First-principles data

crystal, symmetry, theory, resistivity times mean free path along worst axis [×10⁻¹⁶ Ω m²], spin polarisation of current [%]
orthorhombic Ni3FeB2, "Fmm2, No. 42", r2SCAN meta-GGA, 12.4, 47